Simulation summary

crystal	symmetry	functional	result
CdAlSbSe	R3m	r2SCAN+rVV10	conventional cell volume (hexagonal axes) 343.6 Å³; number of atoms in the cell 12; volume per atom 28.63 Å³
Mn$_{3}$FeNi$_{4}$	P2/m	PET-OMat-S (machine-learned potential)	conventional cell volume 96.38 Å³; number of atoms in the cell 8; volume per atom 12.05 Å³
Ta2VMo3	P4/mmm	PET-OMat-S (machine-learned potential)	cell volume (Z = 1) 96.59 Å³
C$_{8}$H$_{4}$Sb$_{2}$	P2$_{1}$/c	r2SCAN+D3(BJ)	cell volume V (28 atoms) 463.9 Å³; volume per atom 16.57 Å³
NiCu$_{9}$	Cm	MACE-MPA-0 (machine-learned potential)	unit-cell volume 237.8 Å³; number of atoms in the cell 20
ZnSe	-	DFT (PBEsol)	unit cell volume (Z = 4) 179.2 Å³
CsTe	Pbam	SG4	volume of the unit cell (8 atoms) 343.5 Å³
CaNi$_{2}$(AsO$_{4}$)$_{2}$	R-3	r2SCAN+U	unit cell volume (hexagonal axes, 39 atoms) 448.9 Å³